intermetallic Sr$_{3}$CuIn$_{3}$ (C2/m, #12)
functional: r²SCAN
average Bader volume per Sr atom: 22.8 Å³
average Bader volume per Cu atom: 24.3 Å³
average Bader volume per In atom: 41.5 Å³

ordered HgBeSe$_{0.5}$Te$_{1.5}$ (P3m1, #156)
functional: PBE0
calculated energy band gap: 1.17 eV

scandium tantalum oxide Sc$_{3}$TaO$_{7}$ (C222$_{1}$, #20)
functional: r²SCAN
ρ: 5.55 g cm⁻³

Sc3Co2In3 (Immm)
functional: r²SCAN
C11: 162 GPa
C12: 38.6 GPa
C13: 64.0 GPa
C22: 153 GPa
C23: 51.0 GPa
C33: 118 GPa